LaFe$_{2}$GeN [Cmcm] / r2SCAN / average net Bader charge per La atom: 1.68 e / average net Bader charge per Fe atom: 0.44 e / average net Bader charge per Ge atom: -0.95 e / average net Bader charge per N atom: -1.60 e
MnTi$_{5}$N$_{6}$ [C2/m] / r2SCAN / average net Bader charge per Mn atom: 1.35 e / average net Bader charge per Ti atom: 1.88 e / average net Bader charge per N atom: -1.79 e
CoCrTe$_{4}$ [P2/m] / r²SCAN+rVV10 / average net Bader charge per Co atom: 0.15 e / average net Bader charge per Cr atom: 0.90 e / average net Bader charge per Te atom: -0.26 e
MnNi$_{2}$Pt [P4/mmm] / r2SCAN / average net Bader charge per Mn atom: 0.87 e / average net Bader charge per Ni atom: 0.05 e / average net Bader charge per Pt atom: -0.96 e